Computed values

Crystal	Symmetry	Theory	Result
La7AgMn8O24	Pm-3m, #221	r2SCAN+U	energy above hull (E_hull) 27 meV/atom; electronic DOS g(E_F) 0.08 per eV per atom; γ_band 7.2 mJ/(mol K²); D_calc 6.77 g cm⁻³
LaZrGa3	Cmcm, #63	r²SCAN	energy above hull (E_hull) 89 meV/atom; atomisation energy per atom 4.32 eV per atom; electronic DOS g(E_F) 0.47 per eV per atom; γ_band 5.50 mJ/(mol K²); D_calc 6.66 g cm⁻³
Cs2YCu3F12	C2/m, #12	r²SCAN	energy above hull (E_hull) 34 meV/atom; atomisation energy per atom 4.23 eV per atom; electronic DOS g(E_F) 0.03 per eV per atom; γ_band 1.1 mJ/(mol K²); D_calc 4.42 g cm⁻³
Hf2TiAs3	P-3m1, #164	r²SCAN	energy above hull (E_hull) 89 meV/atom; atomisation energy per atom 5.37 eV per atom; electronic DOS g(E_F) 0.42 per eV per atom; γ_band 6.00 mJ/(mol K²); D_calc 9.14 g cm⁻³; formation energy per atom including spin-orbit coupling -1.030 eV per atom
PrNiIn	P-62m	r²SCAN	energy above hull (E_hull) 7 meV/atom; electronic DOS g(E_F) 0.96 per eV per atom; γ_band 6.81 mJ/(mol K²); D_calc 7.99 g cm⁻³
MoGa3	C2/m, #12	r²SCAN	energy above hull (E_hull) 38 meV/atom; atomisation energy per atom 3.68 eV per atom; electronic DOS g(E_F) 0.03 per eV per atom; γ_band 0.28 mJ/(mol K²); D_calc 8.37 g cm⁻³
NiZr4S8	C2/m, #12	r²SCAN	energy above hull (E_hull) 50 meV/atom; atomisation energy per atom 5.55 eV per atom; electronic DOS g(E_F) 0.30 per eV per atom; γ_band 9.4 mJ/(mol K²); D_calc 4.26 g cm⁻³
Sc4Hf3NbN8	R-3m, #166	r²SCAN	energy above hull (E_hull) 38 meV/atom; atomisation energy per atom 7.01 eV per atom; electronic DOS g(E_F) 0.26 per eV per atom; γ_band 9.6 mJ/(mol K²); D_calc 8.43 g cm⁻³; formation energy per atom including spin-orbit coupling -2.012 eV per atom